ZrCuAuAl [P-6m2] by DFT (r2SCAN) → n(Al 3p) per atom summed over filled states 2.7, band center ε_3p − EF of occupied Al states -3.37 eV
C9Ge5Si2 [Pm, no. 6] by hybrid DFT (HSE06) → mean density of states in a window of roughly ±0.4 eV centred on EF 0.116 states/eV per atom